Q: What does r²SCAN+DMFT at 600 K with a fixed double counting give for Ti8Ta18Mn in Im-3m, cubic (double counting: fixed, bands: r2scan, kelvin: 600)?
A: The magnetic ions' share of the states at the poorer edge of the gap by DMFT, taken as 0 if there is no gap or a wide band sets it is 0.00 %.

Q: What does PBEsol+DMFT at 600 K give for K5Sr3Nb4Mo4O24 in C2 (double counting: following, bands: pbesol, kelvin: 600)?
A: The magnetic ions' share of the states at the poorer edge of the gap by DMFT, taken as 0 if there is no gap or a wide band sets it is 0.00 %.

Q: What does PBEsol+DMFT at 600 K with a fixed double counting give for Co2Ge in Pnma, orthorhombic?
A: The magnetic ions' share of the states at the poorer edge of the gap by DMFT, taken as 0 if there is no gap or a wide band sets it is 0.00 % and the mean lasting moment of the Co atoms by DMFT is 0.33 μB.

Q: What does r²SCAN+DMFT at 600 K give for NiV2Te2O10 in P-1, triclinic?
A: The magnetic ions' share of the states at the poorer edge of the gap by DMFT, taken as 0 if there is no gap or a wide band sets it is 1 %.

Task: estimate the r²SCAN+DMFT at 600 K with a fixed double counting result for Ti11MnO4 in P63/mmc, hexagonal (double counting: fixed, bands: r2scan, kelvin: 600).
Answer: magnetic ions' share of the states at the poorer edge of the gap by DMFT, taken as 0 if there is no gap or a wide band sets it 0.00 %

Task: estimate the PBEsol+DMFT at 600 K with a fixed double counting result for Ti3Cr3SnGeSi in P-6, hexagonal (double counting: fixed, bands: pbesol, kelvin: 600).
Answer: magnetic ions' share of the states at the poorer edge of the gap by DMFT, taken as 0 if there is no gap or a wide band sets it 0.00 %

Task: estimate the r²SCAN+DMFT at 600 K with a fixed double counting result for kagome Fe3Sn2.
Answer: magnetic ions' share of the states at the poorer edge of the gap by DMFT, taken as 0 if there is no gap or a wide band sets it 0.00 % and mean lasting moment of the Fe atoms by DMFT 1.64 μB

Q: What does PBEsol+DMFT at 600 K with a fixed double counting give for MnFe2B4 in Immm, orthorhombic (double counting: fixed, bands: pbesol, kelvin: 600)?
A: The magnetic ions' share of the states at the poorer edge of the gap by DMFT, taken as 0 if there is no gap or a wide band sets it is 0.00 %.

Task: estimate the PBEsol+DMFT at 600 K with a fixed double counting result for Ti8VCr3Sn4 in P-43m (double counting: fixed, bands: pbesol, kelvin: 600).
Answer: magnetic ions' share of the states at the poorer edge of the gap by DMFT, taken as 0 if there is no gap or a wide band sets it 0.00 %

Task: estimate the PBEsol+DMFT at 600 K with a fixed double counting result for YCo2Cu3 in Cmmm, orthorhombic (double counting: fixed, bands: pbesol, kelvin: 600).
Answer: magnetic ions' share of the states at the poorer edge of the gap by DMFT, taken as 0 if there is no gap or a wide band sets it 0.00 %

Task: estimate the PBEsol+DMFT at 600 K with J = 0.3 eV result for LiCo2O4 in C2/c, monoclinic (j: 0.3, double counting: following, bands: pbesol, kelvin: 600).
Answer: magnetic ions' share of the states at the poorer edge of the gap by DMFT, taken as 0 if there is no gap or a wide band sets it 43 %

Q: What does r²SCAN+DMFT at 600 K with a fixed double counting give for FeGa3 in P63/mmc (double counting: fixed, kelvin: 600)?
A: The magnetic ions' share of the states at the poorer edge of the gap by DMFT, taken as 0 if there is no gap or a wide band sets it is 0.00 %.

Q: What does r²SCAN+DMFT at 600 K with a fixed double counting give for VMo3S8 in P-6m2, hexagonal (double counting: fixed, bands: r2scan, kelvin: 600)?
A: The magnetic ions' share of the states at the poorer edge of the gap by DMFT, taken as 0 if there is no gap or a wide band sets it is 0.00 %.

Task: estimate the PBEsol+DMFT at 600 K with a fixed double counting result for α′-FeCo (double counting: fixed, bands: pbesol, kelvin: 600).
Answer: magnetic ions' share of the states at the poorer edge of the gap by DMFT, taken as 0 if there is no gap or a wide band sets it 0.00 %

Q: What does r²SCAN+DMFT at 600 K with a fixed double counting give for Ni5Ge2 in P63cm, hexagonal?
A: The magnetic ions' share of the states at the poorer edge of the gap by DMFT, taken as 0 if there is no gap or a wide band sets it is 0.00 %.

Q: What does r²SCAN+DMFT at 600 K give for Li11Ni13O32 in R32, rhombohedral (double counting: following, bands: r2scan, kelvin: 600)?
A: The magnetic ions' share of the states at the poorer edge of the gap by DMFT, taken as 0 if there is no gap or a wide band sets it is 0.00 %.